{"compound": "B2AsSb", "space_group": "No. 160", "system": "under uniaxial strain of -3% in the [0001] direction", "method": "LDA", "atomic volume [Å3/atom]": 15.0}
{"compound": "cristobalite-type BAsO4", "method": "G₀W₀@r²SCAN", "calculated G₀W₀ gap [eV]": 8.30}